| Crystal | Symmetry | Theory | Remark | Result |
|---|---|---|---|---|
| NiB | #63 | BEEF-vdW | - | volume of the conventional unit cell 65.20 Å³; number of atoms in the cell 8 |
| RbLiSb₂O₆ | #162 | r2SCAN meta-GGA | - | conventional cell volume (10 atoms) 160.4 Å³ |
| Ga6PAs4Sb | P3m1 | HISS | - | conventional cell volume (12 atoms) 275.4 Å³ |
| Ac₂YTl₃Te₆ | #12 | DFT (PBEsol) | - | cell volume 877.5 Å³; number of formula units Z 2; volume per atom 36.56 Å³ |
| PSI3 | P21/m | r2SCAN+rVV10 | - | cell volume V (Z = 2) 365.2 Å³ |
| Rh₃Au | #221 | DFT (PBEsol) | - | cell volume V (Z = 1) 57.35 Å³ |
| Pb₄Sn₂P₂O₁₃ | #44 | SevenNet-l3i5 (machine-learned potential) | - | conventional cell volume 545.8 Å³; number of formula units Z 2 |
| BPN2F2 | P21 | optB86b-vdW | - | cell volume (Z = 2) 131.0 Å³ |
| RbKAsH | Cm | r2SCAN+rVV10 | - | unit-cell volume 268.6 Å³; number of atoms in the cell 8 |
| Na2O | P-3m1 | r2SCAN meta-GGA | - | volume of the unit cell (3 atoms) 55.41 Å³; volume per atom 18.47 Å³ |
| CaYPt4In2 | P-6m2 | PET-OMat-S (machine-learned potential) | - | volume of the unit cell (Z = 1) 166.9 Å³ |
| Mg₅InAl | #123 | r2SCAN meta-GGA | - | unit cell volume (7 atoms) 162.4 Å³ |
| Ta₂WCu | #123 | DFT (PBE) | - | conventional cell volume 64.77 Å³; number of formula units Z 1; volume per atom 16.19 Å³ |
| FeCoAl₂ | #141 | EAM (force field) | - | unit cell volume 421.8 Å³; number of formula units Z 8 |
| Fe₂NiC | #9 | PET-OMat-S (machine-learned potential) | - | unit cell volume 158.3 Å³; number of formula units Z 4 |
| BaAg2O2 | I41/amd | r2SCAN meta-GGA | - | volume of the unit cell 370.8 Å³; number of atoms in the cell 20 |
| Th₂N₂Se | #139 | DFT (PBEsol) | - | volume of the unit cell 198.1 Å³; number of atoms in the cell 10 |
| SrAg₂Se₂ | #164 | HSE06 hybrid DFT | - | unit cell volume 125.1 Å³; number of atoms in the cell 5; volume per atom 25.01 Å³ |
| SnGeO | #11 | r2SCAN+rVV10 | - | unit cell volume (78 atoms) 1471 Å³ |
| CrNiPd₆ | #123 | HSE06 hybrid DFT | not the ground state; doubtful | volume of the unit cell (Z = 1) 117.3 Å³ |
| Sr₂Mn₃O₈ | #166 | r2SCAN meta-GGA | - | volume of the unit cell (hexagonal axes) 490.6 Å³; number of atoms in the cell 39; volume per atom 12.58 Å³ |
| InGa3N3As | P3m1 | AM05 | - | unit cell volume 121.8 Å³; number of formula units Z 1 |
| Nb6V | R-3 | r2SCAN meta-GGA | - | unit cell volume (hexagonal axes, Z = 3) 364.4 Å³ |
| Bi₇Cu₈Au(P₂Se₆)₈ | #5 | HSE06+D3 | - | volume of the conventional unit cell (160 atoms) 3718 Å³ |
| Ba(O2)2 | P-1 | PBE0 | - | conventional cell volume 177.7 Å³; number of formula units Z 2; volume per atom 17.77 Å³ |
| Pb₄GeCSn₂ | #160 | HSE06 hybrid DFT | - | unit cell volume (hexagonal axes) 767.3 Å³; number of formula units Z 3 |
| In2B2NSb3 | P3m1 | r2SCAN meta-GGA | - | volume of the conventional unit cell 172.9 Å³; number of atoms in the cell 8 |
| Ta₃Cu₂ | #139 | HSE12s | - | unit cell volume (10 atoms) 157.6 Å³ |
| Li₂Fe₁₁Pd₃N₄ | #12 | r2SCAN meta-GGA | - | volume of the conventional unit cell 450.0 Å³; number of formula units Z 2 |
| AuCu3-type YIn3 | Pm-3m | DFT (PBE) | - | volume of the unit cell (4 atoms) 100.6 Å³; volume per atom 25.15 Å³ |
| Sb₈Se₉ | #166 | r2SCAN+rVV10 | - | conventional cell volume (hexagonal axes, 51 atoms) 1417 Å³; volume per atom 27.78 Å³ |
| NiPt | #141 | DFT-LDA | - | unit cell volume 100.3 Å³; number of formula units Z 4 |